Computed values

Calculations on Cl1 S1 Sr1 Tl1 (R3m) with r2SCAN+rVV10 yield a V/N of 30.3 Å³ per atom.
Calculations on Pd1 Sc1 Si1 (Pnma) with DFT-r2SCAN yield a V/N of 16.5 Å³ per atom.
With DFT-r2SCAN, we obtain for Yb(SeO3)F (P21/c) a V/N of 13.1 Å³ per atom.
Calculations on Ni1 P1 Zn1 (F-43m) with DFT-r2SCAN yield a V/N of 13.4 Å³ per atom.